{"compound": "rhombohedral magnesium indium aluminum oxide MgInAlO4", "space_group": "R3m", "method": "DFT-PBE", "calculated VBM–CBM gap [eV]": 2.7}
{"compound": "orthorhombic Ca5SiAs2", "space_group": "Ama2", "method": "DFT-HSE06", "calculated VBM–CBM gap [eV]": 0.0}
{"compound": "hexagonal boron nitride", "system": "under biaxial strain of -1.5% in the (0001) plane", "method": "GW (G₀W₀@PBEsol)", "calculated VBM–CBM gap [eV]": 5.2, "experiment": "unstrained BN (hexagonal, P63/mmc): band gap 6.4 eV (approximate)"}
{"compound": "orthorhombic holmium titanium oxide Ho2TiO5", "space_group": "Pnma", "method": "DFT-r2SCAN", "remark": "4f levels left out", "calculated VBM–CBM gap [eV]": 3.9}